DFT results

Compound & Symmetry & Functional & Remark & top zone-centre optical mode [cm⁻¹] \\
\hline
Hf4RhZn & P4/mmm, No. 123 & r2SCAN meta-GGA & without LO-TO splitting & 175 \\
Ag2AuTlTiS4 & P-42m, No. 111 & optB88-vdW & without LO-TO splitting & 375 \\